Calculations on Au2NiSn (space group R3m) with SevenNet-0 (machine-learned potential) yield a unit cell volume (hexagonal axes, Z = 3) of 223.4 Å³.
Calculations on Hf2Ta2TiSe10 (space group P3m1) with rev-vdW-DF2 yield a volume of the unit cell of 343.1 Å³ and a number of formula units Z of 1.